Calculated properties

Formula & Space group & System & Method & Remark & Result & measured \\
\hline
As1 Zn1 & Pbca & temperature: 300 & derived from AMSET without the carriers' screening of phonons (r2SCAN's bands fitted to HSE06's, with spin-orbit coupling), and from the phonons' Boltzmann equation (r2SCAN) & - & maximum n-type thermoelectric figure of merit at 300 K using the computed κ$_L$ 0.29 & - \\
Cr1 I6 Li1 Rb2 & - & (10-10) surface slab, about 14 Å thick (on the ordered crystal's own axes) & SOGGA & - & max. atomic spin moment m$_s$ 2.976 μ_B & - \\
Gd1 Mn12 & Imm2 & - & r2SCAN & - & modulus of rigidity 60.0 GPa; E 138 GPa; negative ratio of transverse to axial strain 0.15; density 6.49 g/cm3; bulk modulus 65.8 GPa; A^U 0.33 & - \\
In1 Mo1 O6 Sr2 & P2$_1$/c & - & r2SCAN+U & - & valence-band hole effective mass at an angle of 13° to the reciprocal axis a* 3.0 m_e; hole effective mass along the b axis 3.7 m_e; effective mass of holes at 13° to the c-axis 14 m_e & - \\
PbZnBP2O9 & P-1 & - & r2SCAN & - & E_above_hull 90 meV atom⁻¹; energy of cohesion 5.14 eV per atom; density 4.80 g/cm3; heat of formation with spin-orbit effects included -2.055 eV per atom & - \\
MoPt12Zn3 & P4/mmm & - & r2SCAN & - & EFG asymmetry (Mo) 0.00 & - \\
wurtz-stannite Li$_2$CdSnS$_4$ & - & - & HSE06 & - & computed smallest valence-to-conduction band separation at the same k-point 3.07 eV; computed E$_g$ (with SOC) 3.05 eV; computed direct gap E$_g$,dir with spin-orbit coupling included 3.05 eV & band gap 3.26 eV (orthorhombic), optical gap 3.26 eV (diffuse-reflectance spectroscopy) \\
amorphous SiO$_2$/HfO$_2$ gate stack with 75% Mo–25% Sm oxide dipole layer & - & - & r2SCAN & a learned potential made the glass & increase in total thickness (Δd) 4.11 Å; energy per cation with respect to the bulk crystalline oxide -0.311 eV & - \\
Pd8 Pt2 Te1 & C2/m & - & r2SCAN & - & elastic modulus c$_{46}$ -9.3 GPa & - \\
Ca$_3$GeO(110) [Imma]/MgAl$_2$Se$_4$(0001) [R-3m] & - & - & r2SCAN+rVV10 & - & work of interfacial separation 0.48 J m-2; minimum interfacial distance 1.79 Å; dipole potential step across the interface 0.15 eV & - \\
Ba(BF4)2 & C2/m & - & r2SCAN & - & pressure derivative of the band gap 118 meV/GPa; computed bandgap volume deformation potential α$_V$ -4.68 eV; computed rate of change of the minimum vertical gap with the natural logarithm of volume -4.34 eV; bulk modulus 39.5 GPa & - \\
Cu3 Ni2 P6 Pd1 & R-3 & - & r2SCAN & - & ΔE$_f$ -0.2 eV per atom & - \\